DFT results

[r²SCAN+rVV10] hexagonal Mg (0001)/fcc Al (111) stack: interfacial work of separation = 1.43 J/m^2, shortest nearest-neighbour distance across the interface = 2.76 Å, contact potential across the interface = -0.265 eV
[DFT (r2SCAN)] Zn4MoHf5 in P4/mmm, No. 123: real part of the dielectric function at 633 nm = 5.0, imaginary part of the dielectric function at 633 nm = 24
[DFT (r2SCAN)] Ga4Au2PtCa in R-3m, No. 166: D(E_F) = 0.36 per eV per atom
[r²SCAN+rVV10] amorphous Hf82Sc13Mg5 oxide (remark: a learned potential made the glass; this method failed its lab check; its conductivities tend to be low): vibrational thermal conductivity at 100 K in the Allen–Feldman model = 0.412 W/m·K, vibrational thermal conductivity at 150 K in the Allen–Feldman model = 0.577 W/m·K, vibrational thermal conductivity at 200 K in the Allen–Feldman model = 0.703 W/m·K, vibrational thermal conductivity at 250 K in the Allen–Feldman model = 0.794 W/m·K, vibrational thermal conductivity at 400 K in the Allen–Feldman model = 0.942 W/m·K, vibrational thermal conductivity at 500 K in the Allen–Feldman model = 0.987 W/m·K
[DFT (r2SCAN)] Ag5YLa2 in I4/mmm, No. 139: bandwidth of hyperbolic dispersion = 0.00 eV, mean interband ε″ (800–2500 nm) = 38
[r²SCAN+U] Ti2Li3O5 in C2/m, No. 12: modulus of rigidity (G) = 96 GPa, Young's modulus = 231 GPa
[DFT (r2SCAN)] In2Ni2Ba in P4/nmm, No. 129: worst-axis resistivity scaling figure of merit ρ_0 × λ = 39.5 ×10⁻¹⁶ Ω m²
[hybrid DFT (HSE06)] InK3F4 in Pmn21, No. 31: calculated electronic band gap = 4.2 eV
[r²SCAN+rVV10] tetragonal BaCu2O2 (101)/hexagonal BN (0001) stack: interfacial work of separation = 0.315 J/m^2, shortest nearest-neighbour distance across the interface = 3.19 Å, interface dipole barrier = -0.0280 eV
[DFT (r2SCAN)] RuFe3Hf4 in P4/mmm, No. 123: mean net atomic charge of Hf from Bader analysis = 1.35 e, mean net atomic charge of Fe from Bader analysis = -1.26 e, mean net atomic charge of Ru from Bader analysis = -1.60 e
[r²SCAN+rVV10] Sr2GeS4 in Ama2: modulus of rigidity (G) = 20.9 GPa, Young's modulus = 53.4 GPa, Poisson's ratio σ = 0.28, volumetric mass density = 3.51 g/cm³, bulk modulus of elasticity = 39.0 GPa, universal anisotropy index A^U = 0.16 [expt.: Sr2GeS4 (monoclinic, P21/m): density 3.56 g/cm³ (calculated from X-ray cell)]
[PBE0] cerussite (PbCO3) in Pnma: formation energy per atom = -1.4 eV atom⁻¹ [expt.: formation enthalpy -700 kJ/mol (cerussite, 298 K)]
[DFT (r2SCAN)] NbZr3C4 in R-3m, No. 166, neutral vacant C site, in the carbon-rich limit: energy of formation = 0.5 eV
[DFT (r2SCAN)] Cd2SnSiP4 in I-4: high-frequency dielectric constant = 10.1, lattice contribution to the static dielectric constant = 2.78, real part of the refractive index = 3.18, optical anisotropy Δn = 0.005, electronic zero-frequency reflectivity R(0) = 0.272, electronic polarisability = 33.5 Å³ per formula unit
[DFT (r2SCAN)] AlCa3P3 in P21/c, No. 14: volume per atom = 23 Å³/atom
[r²SCAN+rVV10] C9H16N2O4S in P21, No. 4: dE_g/dP = -13.3 meV/GPa, calculated hydrostatic deformation potential of the gap (dE_g/dlnV) = 0.29 eV, calculated direct-gap volume deformation potential a_V = 0.20 eV, bulk modulus of elasticity = 22.0 GPa